compound, theory, remark, S_vib(300 K) [k_B per atom], phonon zero-point energy [meV atom⁻¹]
38.9Al2O3-36.1ZrO2-25HfO2 glass (mol%), r2SCAN+rVV10, a learned potential made the glass, 1.94, 79.9